Calculated properties

According to HSE06, N_O–Sr_La in A-lanthanum sesquioxide (remark: N_O(+4) may not be converged) has a pair binding energy for (N_O–Sr_La)^{•••} from N_O^{••••} + Sr_La′ (energy released on pairing) of 0.84 eV.
According to r2SCAN+rVV10, tetragonal CuBS2(101) on top of monoclinic MgWO4(110) has a W_sep of 0.661 J/m^2, a shortest distance across the interface of 1.96 Å and an interface dipole potential step ΔV of -0.0543 eV.
At the r²SCAN level, the (201) surface of LiCaZn (C2/m) shows a surface formation energy of 0.6 J/m^2.
According to G₀W₀@r2SCAN, pyrophanite (MnTiO3) (R-3) (start: r²SCAN) has a G₀W₀(r²SCAN) bandgap of 3.33 eV, a G0W0/r2SCAN lowest spin-allowed direct bandgap of 3.37 eV, a CBM exchange splitting ΔEex (G₀W₀/r²SCAN) of 0.00 eV and a valence band edge spin splitting (G0W0 on r2SCAN) of 0.00 eV.
According to r²SCAN, Y2Pd3PtAl4 (P-4m2, no. 115) has an Y 4d PDOS per atom integrated over occupied states of 1.9, an Y 4d-band center vs. EF (occupied states) of -2.34 eV, a Pd 4d PDOS per atom integrated over occupied states of 9.3, a Pd 4d-band center vs. EF (occupied states) of -3.85 eV, a Pt 5d PDOS per atom integrated over occupied states of 9.0 and a Pt 5d-band center vs. EF (occupied states) of -3.95 eV.
At the r²SCAN level, PbCrPuO6 (P-31c, no. 163) shows a local magnetic moment on Cr of 2.15 μB, a local magnetic moment on Pu of 1.68 μB and a local magnetic moment on O of -0.10 μB.
According to r²SCAN, the point defect Au_S (site 2 of 3) in pentavanadium octasulfide (C2/m, no. 12) (1 out of 16) has a net spin magnetisation per cell of 19 μB and a max. atomic spin moment ms of 2.008 μB.
At the r²SCAN level, CsC2AsH6Se2 (C2/c, no. 15) shows a Cs 5p PDOS per atom integrated over occupied states of 6.0, a centre of gravity of the occupied Cs 5p states with respect to the top of the valence band of -7.63 eV, a C 2p PDOS per atom integrated over occupied states of 3.5, an As 4s PDOS per atom integrated over occupied states of 1.3, a centre of gravity of the occupied As 4s states with respect to the top of the valence band of -12.31 eV and an As 4p PDOS per atom integrated over occupied states of 2.7.
According to HSE06, Re_W–V_Se in 2H-tungsten(IV) selenide has a donor level (1+/0) above Ev of 0.31 eV, a donor level (1+/0) below Ec of 1.14 eV, an acceptor level (0/1-) above Ev of 1.01 eV and an acceptor level (0/1-) below Ec of 0.44 eV.
According to r²SCAN, aluminium orthovanadate (P-1, no. 2) has a V/N of 12 Å³/atom.
According to r²SCAN, Mg4Pt2AlGe (P-6m2, no. 187) (remark: metallic, and in good metals electrons carry most of the heat) has a Pugh's ductility index (B/G) of 1.61, a longitudinal elastic wave velocity (vl) of 5.12 km/s, a shear-wave speed cs of 2.99 km/s, a Debye-averaged speed of sound of 3.31 km/s, a T_Debye of 379 K and a minimum lattice thermal conductivity of 0.91 W/mK.
According to r²SCAN, Y2NbPt3Ge4 (P-4m2, no. 115) has an average Bader volume of Y of 15.8 Å3, an average Bader volume of Nb of 16.2 Å3, an average Bader volume of Pt of 24.1 Å3 and an average Bader volume of Ge of 17.0 Å3.
According to r2SCAN+rVV10 with HSE06 band edges, the point defect Sc_Zr in zirconium disulphide (R-3m, no. 166) (defect formation energy minimized over growth conditions) has a defect formation enthalpy with the Fermi energy at midgap of 0.65 eV.
At the r²SCAN level, MgZn6S6Se (R3m, no. 160) (under 0.5 GPa) shows a V/N of 20 Å³/atom.
At the HSE06 level, Ag4TeSe2 (P1) (+2% uniaxial strain along [100]) (remark: doubtful) shows a calculated smallest direct gap of 0.913 eV.
According to r²SCAN, VP2O7 (Fdd2, no. 43) has a shear modulus μ of 40 GPa and an elastic modulus (E) of 95 GPa.
At the optPBE-vdW level, WV2CrN4 (Cmmm) shows a magnetic moment per atom of 0.5 μB per atom.
At the r²SCAN level, K2PdH6 (Fm-3m, no. 225) shows a V/N of 15 Å³/atom.
According to r²SCAN, Sc4RuBi (C2/c) has an enthalpy of formation of -0.5 eV per atom.
According to r2SCAN+rVV10, HoErCBr2 (P3m1) (remark: 4f levels left out) has a formation energy relative to the convex hull of 0.0 meV per atom and a crystallographic density Dx of 7.29 g/cm3.
At the HSE06 level, C12H20Cl2N2O2Pd (P21, no. 4) shows a calculated minimum direct band gap of 3.66 eV and a calculated fundamental gap including spin–orbit effects of 3.62 eV.
At the r2SCAN with spin–orbit coupling level, K2VCl6 (Immm, no. 71) shows a spin magnetization μ₀M of 0.05 T.
At the HSE06 with spin–orbit coupling level, valence-band holes in BaSr5Te6 (C2/m, no. 12) shows a S at carrier concentration 1e+18 cm⁻³ and T = 300 K of 460 μV/K, a S at carrier concentration 1e+19 cm⁻³ and T = 300 K of 266 μV/K, a S at carrier concentration 1e+20 cm⁻³ and T = 300 K of 104 μV/K and a S at carrier concentration 1e+21 cm⁻³ and T = 300 K of 28 μV/K.
According to r²SCAN, Ca2GaSnN3 (P21/c, no. 14) has an enthalpy of formation of -0.7 eV per atom.
At the r²SCAN level, NaNpO4 (Cmmm, no. 65) shows a formation energy relative to the convex hull of 68 meV per atom, a cohesion energy of 5.34 eV per atom, a crystallographic density Dx of 6.30 g/cm3 and a formation enthalpy with spin-orbit coupling of -2.587 eV per atom.
At the r²SCAN level, Ag5F (Cm, no. 8) shows an ωp of 5.67 eV, a Fermi velocity vF (rms) of 9.27 ×10⁵ m/s, a figure of merit ρ0λ of 15.1 ×10⁻¹⁶ Ω m², a minimum plasma energy ħω_p of 4.42 eV, a maximum plasma frequency of 7.21 eV and a best-axis ρλ of 9.35 ×10⁻¹⁶ Ω m².
According to PET-MAD-S 1.6 (machine-learned potential), SrLaPSe (R3m, no. 160) (biaxial ε∥ = +1.6%, (0001) plane) has a V/N of 30 Å³/atom.
According to r²SCAN, Tb2YN (P-3m1, no. 164) has an enthalpy of formation of -0.9 eV per atom.
At the GGA-PBEsol level, Cd4S2SeTe (P3m1) (-3% uniaxial strain along [0001]) (remark: without LO-TO splitting) shows a highest phonon wavenumber at q = 0 (without LO–TO splitting) of 289 cm^-1.
At the r2SCAN+rVV10 with HSE06 band edges level, the orthorhombic Ru4Si3(001)/rhombohedral NaScO2(10-14) interface (remark: this method failed a lab check: a barrier's change between two metals on one substrate) shows an electron injection barrier of 2.04 eV and a hole injection barrier of 3.75 eV.
According to AM05, Hf2MoAl3 (R-3m, no. 166) has an electronic DOS in a window of about ±0.2 eV centered on the Fermi energy of 0.668 states/eV per atom.
At the r²SCAN level, Ga3AsS3 (Cm, no. 8) shows an ωLO,max of 419 cm^-1.